Calculated properties

rhombohedral Bi3 Rb4 Sb1 Se8 (space group No. 166) by r²SCAN+rVV10 => theoretical band gap with spin-orbit coupling 0.70 eV